Simulation summary

weberite-type La₃TaO₇ | r²SCAN (remark: has imaginary modes) | electronic contribution to the dielectric constant: 4.48 | refr. index: 2.12 | optical anisotropy Δn: 0.024 | reflectivity below the band gap: 0.128 | high-frequency polarizability α∞: 21.2 Å³ per formula unit | max. polar LO freq.: 682 cm⁻¹
Cd1 H2 Pt2 (I4/mmm, no. 139) | r²SCAN | calculated electronic band gap: 0.0 eV
Cu1 Ga1 N2 Ti4 (P6̄m2, no. 187), neutral gallium antisite on the nitrogen site (Ga(N)), 32-atom cell | HSE | DOS within ~0.4 eV of EF: 0.422 states/eV per atom
Ba1 F7 P1 (P1̄, no. 2), (010) surface, terminated by half a layer of F, with F beneath, from the bulk band edges | r²SCAN | conduction band minimum below the vacuum level: 1.4 eV